Calculated properties

Q: What does r2SCAN shifted to the HSE06 gap give for Rh2CaO4 (Fd-3m)?
A: The refractive index extrapolated to infinite wavelength is 2.34, the optical dielectric constant is 5.46, the refractive index at 589 nm is 2.45, the ν_d is 15, the optical absorption edge at 1 μm⁻¹ (direct transitions only) is 3.42 eV and the computed onset–gap separation (E_onset − E_gap) is 0.30 eV.

Task: estimate the r2SCAN result for Sr2Ag2Ge (C2/c).
Answer: CIE L* 79, a* value -2, colour coordinate b* 3 and C* 3

Q: What does r2SCAN + spin-orbit coupling give for Ni14FeAs (P4/mmm)?
A: The net spin magnetization is 0.81 T.

Task: estimate the PET-OMat-S (machine-learned potential) result for AlZn2AuTe4 (I-42m).
Answer: lowest ω_opt(Γ) (< 0 if imaginary) 28.80 cm-1

Q: What does r2SCAN+rVV10 give for NbInOCl4 (C2)?
A: The effective electron mass in the c direction is 0.71 m0 and the b-axis electron effective mass is 1.2 m0.

Q: What does r2SCAN+rVV10 give for C19H17NaO19Zn3 (P1)?
A: The electron effective mass along [100] is 16 m0 and the electron effective mass at 11° from the normal to the ac plane is 29 m0.

Q: What does r2SCAN give for In2MgBa3 (P4/mmm)?
A: The ω_p is 3.40 eV, the v_F,rms is 4.72 ×10⁵ m/s, the bulk resistivity × electron mean free path is 21.4 ×10⁻¹⁶ Ω m², the minimum plasma energy ħω_p is 2.83 eV, the maximum plasma frequency is 3.65 eV and the ρλ along the most favorable axis is 18.7 ×10⁻¹⁶ Ω m².

Q: What does r2SCAN+rVV10 give for a Hf2Ba3S7(101) slab (I4/mmm) (top layer a half-occupied layer of S, then HfS, S and Ba)?
A: The isotropic surface stress f (tensile positive) is 0.8 N/m.

Task: estimate the r2SCAN result for NbTiAlO6 (P42nm).
Answer: formation energy relative to the convex hull 36 meV/atom, cohesive energy 6.66 eV atom⁻¹ and crystallographic density D_x 4.72 g/cm³

Q: What does r2SCAN+rVV10 give for Tl2Tm2PaS6 (C2/m)?
A: The size of the spin moment μ_S per protactinium atom with spin-orbit interaction, neglecting 4f moments is 0.87 μB and the net spin magnetisation M_spin of the non-4f electrons with SOC is 0.95 μB per formula unit.

Task: estimate the r2SCAN result for HfPdZn4 (P6/mmm).
Answer: average partial charge on hafnium by Bader partitioning 1.54 e, average partial charge on palladium by Bader partitioning -0.80 e and average partial charge on zinc by Bader partitioning -0.18 e

Task: estimate the r2SCAN+rVV10 result for monolayer Sb2Te2Se stacked on monolayer In2Se3-tet.
Answer: adhesion energy 13.67 meV/Å², interfacial distance 3.543 Å and interfacial dipole -0.102 eV

Q: What does r2SCAN give for Pd3TaTi4 (Pmmm)?
A: The D(E_F) is 0.93 per eV per atom.

Task: estimate the PBEsol result for Ba3Lu2O6 (I4/mmm).
Answer: static dielectric constant κ 27.5

Task: estimate the MACE-MPA-0 (machine-learned potential) result for IrLa2Ba (R3m) (remark: without LO-TO splitting).
Answer: highest phonon wavenumber at q = 0 (without LO–TO splitting) 125 cm-1

Q: What does r2SCAN+rVV10 give for TaZrHfO6 (I4mm)?
A: The density of states within about 0.2 eV of the Fermi energy is 0.539 states/eV per atom.